We ran HSE06 on NbWC2 [Pmm2, No. 25] (superlattice with a 1 + 1 repeat) and found that its N(E) within ~0.4 eV of EF is 0.444 states/eV per atom. When Ti2AgAu3 [Imma, No. 74] is calculated with OFR2, the N(E) within ~0.4 eV of EF is 0.491 states/eV per atom. When Sc3Ti3FeBiSb [P-6, No. 174] is calculated with MVS, the N(E) within ~0.4 eV of EF is 0.590 states/eV per atom, the near-EF spin polarization is 43.76 % and the max. atomic spin moment ms is 2.465 Bohr magnetons. We ran vdW-DF-cx on C20H20F6O4PS12 [P-1, No. 2] (+1.5% [010] uniaxial strain, lateral dimensions fixed) and found that its N(E) within ~0.4 eV of EF is 0.069 states/eV per atom. When GeSi4C2 [R3m] is calculated with r2SCAN, the N(E) within ~0.4 eV of EF is 0.157 states/eV per atom. We ran PBEsol on Ta2C (ditantalum carbide) [P-31m, No. 162] and found that its N(E) within ~0.4 eV of EF is 0.385 states/eV per atom and its maximum zone-centre vibrational frequency of the computational cell is 697.6 1/cm. When Ag_{Al}× in Co2NiAgAl4 [Cmmm, No. 65] (32 atoms/cell) is calculated with PBEsol, the N(E) within ~0.4 eV of EF is 0.471 states/eV per atom. When Co_{Fe}× (next to 8 Co) in Fe5Co7Pt2 [C2/m, No. 12] (28 atoms/cell) is calculated with vdW-DF, the N(E) within ~0.4 eV of EF is 0.968 states/eV per atom, the near-EF spin polarization is -64.93 %, the net μ_spin per cell is 52 Bohr magnetons and the max. atomic spin moment ms is 2.809 Bohr magnetons. We ran EV93 on Cu12Si5 [R32, No. 155] and found that its N(E) within ~0.4 eV of EF is 0.288 states/eV per atom. We ran r2SCAN on Ge_{Si} in CoPdSi [P4/nmm, No. 129] (1/8 substitution) and found that its N(E) within ~0.4 eV of EF is 0.814 states/eV per atom. We ran TM on Ga_{Ag}× in Sc2AgGa [Fm-3m, No. 225] (32 atoms/cell) and found that its N(E) within ~0.4 eV of EF is 0.764 states/eV per atom. When Pb substituting for Ta (next to 4 Mo and 4 W) in Ta4W3Mo [Pmmm] (1 in 16) is calculated with OFR2, the N(E) within ~0.4 eV of EF is 0.752 states/eV per atom. We ran LDA on Al_{Ti}× (site 2 of 2) in Ti4GaAlN2 [P-6m2, No. 187] (32 atoms/cell) and found that its N(E) within ~0.4 eV of EF is 0.427 states/eV per atom. When Ca2Nb2SnGe [Cmcm, No. 63] (under uniaxial strain of -1% in the [010] direction) is calculated with r2SCAN, the N(E) within ~0.4 eV of EF is 0.615 states/eV per atom, the E(ε) − E(0) is 0.669 meV per atom and the applied uniaxial stress (σ > 0 for tension) is -0.903 GPa. When Mo substituting for W in WCo2Al [P4/mmm] (1 in 8) is calculated with PBEsol, the N(E) within ~0.4 eV of EF is 0.575 states/eV per atom. When CrPt3 [I4/mmm] (spins 90° spiral) is calculated with AM05, the N(E) within ~0.4 eV of EF is 1.097 states/eV per atom, the max. atomic spin moment ms is 2.258 Bohr magnetons and the ΔE relative to the FM-initialised state is -36.13 meV per Cr atom. Experimentally, CrPt3 (Pm-3m) has an ordered moment of 2.22 μB (for Cr, 300 K, ordered alloy). When LaTa2Fe3 [P4/mmm] (spins alternating (110) planes) is calculated with BEEF-vdW, the N(E) within ~0.4 eV of EF is 0.854 states/eV per atom and the max. atomic spin moment ms is 0.000 Bohr magnetons. When TaNb2W3 [P4/mmm, No. 123] is calculated with PBEsol, the N(E) within ~0.4 eV of EF is 0.718 states/eV per atom and the maximum zone-centre vibrational frequency of the computational cell is 251.2 1/cm. We ran HSEsol on Cu substituting for Ag in YAgAl [P3m1] (1 in 18) and found that its N(E) within ~0.4 eV of EF is 0.392 states/eV per atom. We ran r2SCAN on Sc substituting for W in WRh3 [P63/mmc] (1 in 6) and found that its N(E) within ~0.4 eV of EF is 0.649 states/eV per atom. We ran LDA on Vac_{Al}× in Y3CuAl3Ge2 [P31m, No. 157] (27 atoms/cell) and found that its N(E) within ~0.4 eV of EF is 0.447 states/eV per atom. We ran r2SCAN on N_{O} in Ti6CO2 [P-31m, No. 162] (1/6 substitution) and found that its N(E) within ~0.4 eV of EF is 0.768 states/eV per atom. We ran rSCAN on La2ZrTiSiGe [P2221, No. 17] (superlattice with a 1 + 1 repeat) and found that its N(E) within ~0.4 eV of EF is 1.148 states/eV per atom. When ordered Cr4In0.5Ga0.5 [P4/m, No. 83] (superlattice with a 1 + 1 repeat) is calculated with r2SCAN (remark: not the ground state; doubtful), the N(E) within ~0.4 eV of EF is 0.684 states/eV per atom.